{"compound": "CuP15", "space_group": "P21/c", "method": "r²SCAN", "conventional cell volume [Å³]": 1401, "number of atoms in the cell": 64}
{"compound": "MgAg3In3", "space_group": "R-3", "method": "r²SCAN", "unit cell volume (hexagonal axes) [Å³]": 931.4, "number of atoms in the cell": 42, "volume per atom [Å³]": 22.18}
{"compound": "Zr2Ir", "space_group": "I4/mcm", "method": "DFT-LDA", "volume of the unit cell [Å³]": 230.3, "number of formula units Z": 4, "volume per atom [Å³]": 19.19}
{"compound": "Tl4HfSnF12", "space_group": "P-3m1", "method": "r2SCAN+rVV10", "unit cell volume [Å³]": 295.5, "number of atoms in the cell": 18}
{"compound": "TlCu2RuCl8", "space_group": "P-1", "method": "r2SCAN+U+rVV10", "unit cell volume (12 atoms) [Å³]": 286.7}
{"compound": "C5H5NBrCl", "space_group": "P-1", "method": "r2SCAN+D4", "unit-cell volume [Å³]": 331.8, "number of atoms in the cell": 26}
{"compound": "barium sulphate", "space_group": "P-1", "method": "r²SCAN", "conventional cell volume (Z = 2) [Å³]": 171.6, "volume per atom [Å³]": 14.30}
{"compound": "Y2SSe2", "space_group": "Immm", "method": "GGA-PBEsol", "unit-cell volume [Å³]": 268.4, "number of atoms in the cell": 10}
{"compound": "Cd3PuO6", "space_group": "R-3", "method": "r²SCAN", "unit cell volume (hexagonal axes, 60 atoms) [Å³]": 870.0, "volume per atom [Å³]": 14.50}
{"compound": "MgPt", "space_group": "P-6m2", "method": "GGA-PBEsol", "unit cell volume [Å³]": 31.62, "number of formula units Z": 1}
{"compound": "FrRb11(OCN)12", "space_group": "C2", "method": "r2SCANh", "volume of the unit cell (Z = 2) [Å³]": 1777}
{"compound": "In2PdNi", "space_group": "P4/mmm", "method": "PET-OMat-S (machine-learned potential)", "volume of the conventional unit cell [Å³]": 67.81, "number of atoms in the cell": 4}
{"compound": "Cd3In2GaP3Se3", "space_group": "Cm", "method": "r²SCAN", "conventional cell volume [Å³]": 625.2, "number of atoms in the cell": 24}
{"compound": "NaLi2NiBe2Ga4As4", "space_group": "R-3m", "method": "GGA-PBEsol", "cell volume V (hexagonal axes) [Å³]": 714.4, "number of formula units Z": 3, "volume per atom [Å³]": 17.01}
{"compound": "TaPd6Al", "space_group": "P4/mmm", "method": "r²SCAN", "unit-cell volume (8 atoms) [Å³]": 118.8, "volume per atom [Å³]": 14.85}
{"compound": "NaSnSbO3", "space_group": "P213", "method": "r²SCAN", "unit cell volume [Å³]": 480.0, "number of atoms in the cell": 24}